Calculations on Mn3CoIr12 (space group P4/mmm) with r2SCAN meta-GGA yield a Co local moment of 1.99 Bohr magnetons.
With r2SCAN+rVV10, we obtain for Na3BaYb2BiSb2 (space group Amm2) a principal component of the electric field gradient at the barium site of 8.60 ×10²¹ V/m², an EFG asymmetry parameter η at the Ba site of 0.46, a Ba quadrupolar coupling constant C$_{Q}$ (absolute value) of 49.1 MHz, a highest nuclear quadrupole resonance frequency of barium of 25.4 MHz, a principal component of the electric field gradient at the bismuth site of -22.1 ×10²¹ V/m² and an EFG asymmetry parameter η at the Bi site of 0.23.
Calculations on monoclinic Sc$_{2}$Zn$_{3}$Al intermetallic (space group Cm, No. 8) with r2SCAN meta-GGA yield a volume per atom of 17 Å^3/atom.
Measurements on Ag2 In2 S6 Si1 (Cc) find a band gap of 2.41 eV (monoclinic). Calculations on monoclinic Ag2 In2 S6 Si1 (space group Cc, No. 9) with HSE06 hybrid DFT yield a theoretical bandgap energy of 2.1 eV.
With MS-PBEl, we obtain for orthorhombic Bi1 La4 O4 Sb1 (space group Cmmm, No. 65) an electronic density of states near the Fermi level (within about 0.4 eV) of 0.165 states/eV per atom.
Calculations on tetragonal Pt$_{8}$Si (platinum silicide) (space group I4/mmm, No. 139) with r2SCAN meta-GGA yield an imaginary dielectric function ε$_{2}$ (interband only) at 0.5 eV of 108, an imaginary dielectric function ε$_{2}$ (interband only) at 0.75 eV of 67, an imaginary dielectric function ε$_{2}$ (interband only) at 1 eV of 48, an imaginary dielectric function ε$_{2}$ (interband only) at 1.25 eV of 35, an imaginary dielectric function ε$_{2}$ (interband only) at 1.5 eV of 29 and an imaginary dielectric function ε$_{2}$ (interband only) at 2 eV of 23.
With r2SCAN+rVV10, we obtain for monoclinic Fr2 Ge1 O1 S2 (space group C2/m, No. 12) a formation energy per atom of -1.4 eV per atom.
Calculations on NaZnSb (space group P4/nmm) (+3% biaxial strain in the (001) plane, other dimensions held) with DFT (PBEsol) yield an electronic density of states near the Fermi level (within about 0.2 eV) of 0.163 states/eV per atom, an energy difference ΔE with respect to the unstrained lattice of 9.892 meV per atom and a mean in-plane stress σ$_{∥}$ (positive = tensile) of 2.236 GPa.
With r2SCAN meta-GGA, we obtain for K5ThF9 (space group Cmc21) a NLO coefficient d$_{powder}$ of 0.06 pm/V, a max. d$_{SHG}$ (all polarizations parallel) of 0.11 pm/V and a Miller's rule coefficient Δ of 0.050 pm/V.
With r2SCAN+rVV10, we obtain for PdSeO3 (space group P21/m) a hole effective mass along b of 1.1 m_0, a hole effective mass at 30° from the a* axis of 3.1 m_0 and an effective hole mass along a direction tilted 30° from the c axis of 6.9 m_0.
Calculations on In on Sn's site next to Sb on Sn's site in rutile SnO2 (space group P42/mnm) with HSE06 hybrid DFT yield a total magnetic moment in charge state +1 of 1 Bohr magnetons and a total magnetic moment in charge state 0 of 0 Bohr magnetons.
Calculations on monoclinic C$_{4}$H$_{21}$NO$_{6}$ (space group P2$_{1}$/m, No. 11) with r2SCAN with spin–orbit coupling yield a VB spin splitting of 0.00 meV, a valence-band spin-splitting coefficient α of 0.00 eV Å, a spin-splitting energy ΔE (CB) of 0.00 meV and a k-linear conduction-band spin-splitting coefficient of 0.00 eV Å.
With r2SCAN meta-GGA, we obtain for hexagonal W$_{4}$Fe$_{3}$ intermetallic (space group P6/mmm, No. 191) a 5d-projected electron count per W site in the occupied bands of 5.0, a band center ε_5d − E$_{F}$ of occupied W states of -2.98 eV, a 3d-projected electron count per Fe site in the occupied bands of 6.7 and a band center ε_3d − E$_{F}$ of occupied Fe states of -2.76 eV.
With r2SCAN meta-GGA, we obtain for orthorhombic La$_{2}$Pt$_{3}$As (lanthanum platinum arsenide) (space group Fmmm, No. 69) a DOS at the Fermi level (SOC included) of 0.25 per eV per atom.
Calculations on the In$_{0.625}$Ga$_{0.375}$As/AlAs$_{0.6875}$Sb$_{0.3125}$ interface, pseudomorphic on InP(001) with HSE06 with spin–orbit coupling yield a CBO (second layer relative to the first layer) of 0.858 eV, a VBO (first layer relative to the second layer) of 0.129 eV, a theoretical energy gap of the first layer of 0.536 eV and a theoretical energy gap of the second layer of 1.523 eV.
With r2SCAN+rVV10, we obtain for orthorhombic Br2 Cu2 P8 Se3 (space group Pbcm, No. 57) an electron effective mass along [100] of 0.71 m_0, a c-axis electron effective mass of 0.71 m_0 and an electron effective mass along [010] of 1.2 m_0.